DFT (r2SCAN) run on tetragonal iron osmium beryllium silicide Fe2OsBe2Si3 (space group P4/mmm) (remark: the magnetic order is undecided) finished: largest atomic moment = 0.37 μB, magnetisation = 0.00 T, size of the spin polarisation at Fermi level = 0.00 %, lead of parallel spins over the best other order = -1 meV per magnetic atom
r2SCAN+U run on monoclinic zinc manganese oxide Zn4MnO5 (space group Cm) finished: electron mass (at 16° from [101]) = 0.22 m_e, electron mass (across that direction) = 0.23 m_e
DFT (r2SCAN) run on tetragonal ordered SrMg0.5Zn1.5Ga2 (space group P-4m2) finished: quadrupole coupling size (Mg) = 2.92 MHz, highest NQR line (Mg) = 0.875 MHz
r2SCAN+rVV10 run on tetragonal In4As3S (space group I-42m), (103) facet finished: surface energy = 0.53 J/m²
r2SCAN+rVV10 run on triclinic Na2Mg(SO4)2·16H2O (space group P-1) finished: field gradient Vzz (Na) = -0.42 ×10²¹ V/m², field gradient's asymmetry (Na) = 0.78, quadrupole coupling size (Na) = 1.05 MHz, highest NQR line (Na) = 0.577 MHz, field gradient Vzz (Mg) = 0.81 ×10²¹ V/m², field gradient's asymmetry (Mg) = 0.13
DFT (r2SCAN) run on tetragonal Y-Mg-Ru compound Y4MgRu3 (space group P4/mmm) finished: elastic constant (C11) = 146 GPa, elastic constant (C12) = 79.0 GPa, elastic constant (C13) = 61.1 GPa, elastic constant (C33) = 145 GPa, elastic constant (C44) = 38.9 GPa, elastic constant (C66) = 56.3 GPa
PBEsol + SOC run on TiTe2 (space group R-3m) finished: plasma energy = 3.4 eV, root mean square Fermi speed = 0.48 ×10⁶ m/s, states of both spins at Fermi level = 0.51 per eV per atom, electron phonon coupling lambda = 0.45, transport electron phonon coupling = 0.62, phonon energy below which half of the transport coupling lies = 15 meV
DFT (r2SCAN) run on orthorhombic palladium titanium oxide PdTiO4 (space group Cmmm) finished: mean phonon frequency = 397 cm-1, Debye temperature of the mean phonon frequency = 761 K, widest phonon gap = 0 cm-1, zero point energy = 73.8 meV/atom, isochoric specific heat at 298 K = 0.500 J/(g K)
r2SCAN + SOC run on trigonal ordered MgTe0.5Se0.5 (space group P3m1), conduction electrons finished: Seebeck coefficient at 600 K (doping 1e+18 per cm³) = -396 μV/K, Seebeck coefficient at 600 K (doping 1e+19 per cm³) = -206 μV/K, Seebeck coefficient at 600 K (doping 1e+20 per cm³) = -67 μV/K
r2SCANh run on SrMg3SiN4 (space group I41/a) finished: computed least direct gap = 4.22 eV
r2SCAN+rVV10 with HSE06 band edges run on P6/mmm SrAg5(11-21) on Ia-3 Lu2O3(100) (remark: this method failed a lab check: a barrier's change between two metals on one substrate) finished: electron barrier = 2.04 eV, hole barrier = 3.68 eV
DFT (r2SCAN) run on tetragonal Mg-Zr-Pd compound Mg3ZrPd4 (space group P4/mmm) finished: interband ε2 (3 eV) = 8.1, interband ε2 (5 eV) = 6.1
PBE0-1/3 run on orthorhombic ordered Cd0.75Zn0.25Te (space group Amm2), +1.5% strain applied along the [100] axis finished: computed smallest direct gap = 2.741 eV, energy relative to the unstrained cell = 1.076 meV/atom, uniaxial stress, positive in tension = 0.686 GPa
r2SCAN+rVV10 shifted to the HSE06 gap run on orthorhombic ordered K0.25Na0.75Br (space group Cmmm) finished: refractive index at long wavelengths = 1.67, electronic permittivity = 2.79, refractive index at 589 nm = 1.70, birefringence at long wavelengths = 0.001, birefringence at 589 nm = 0.002, Abbe number = 36
DFT (r2SCAN) run on hexagonal Sc2TeSeH2 (space group P-6m2) finished: computed smallest direct gap = 0.988 eV
SevenNet-0 (machine-learned potential) run on monoclinic BaCdH2O2F2 (space group Pm) finished: lowest optical phonon at the zone centre (negative if imaginary) = 18.59 cm⁻¹
DFT (r2SCAN) run on Au4Sn3Bi (space group Cmmm) finished: mean Bader basin volume (Au) = 25.6 Å³, mean Bader basin volume (Sn) = 20.7 Å³, mean Bader basin volume (Bi) = 24.6 Å³
hybrid DFT (HSE06) run on orthorhombic V-Pd-Au compound V3PdAu (space group Fmm2) finished: volume = 14.2 Å³ per atom
DFT (r2SCAN) run on orthorhombic lanthanum zinc silicide La2Zn5Si (space group Cmcm) finished: electrons per atom (filled shells, Si 3p) = 3.5, band centre from the Fermi level (filled shells, Si 3p) = -2.19 eV
DFT (r2SCAN) run on rhombohedral Cs2RaP2O6 (space group R-3m) finished: nearest neighbours (P–O) = 1.54 Å, nearest neighbours (Ra–O) = 2.73 Å, nearest neighbours (Cs–O) = 3.23 Å
DFT (r2SCAN) run on monoclinic Hf-Ag-In compound Hf3Ag2In2 (space group C2/m) finished: resistivity times mean free path along worst axis = 28.1 ×10⁻¹⁶ Ω m²
HSE06 + SOC run on rhombohedral yttrium iodide YI3 (space group R-3), valence-band holes finished: Seebeck coefficient at 300 K (doping 1e+18 per cm³) = 495 μV/K, Seebeck coefficient at 300 K (doping 1e+19 per cm³) = 302 μV/K, Seebeck coefficient at 300 K (doping 1e+20 per cm³) = 146 μV/K, Seebeck coefficient at 300 K (doping 1e+21 per cm³) = 50 μV/K
hybrid DFT (HSE06) run on orthorhombic LiCaTa2O6F (space group Imma) finished: computed band gap = 5.35 eV
DFT (r2SCAN) run on CaWO4 (space group I41/amd), (101) surface, ending in Ca over 2 O finished: filled surface states above valence top = 0.17 eV, tensile surface stress averaged over directions = 0.0 N/m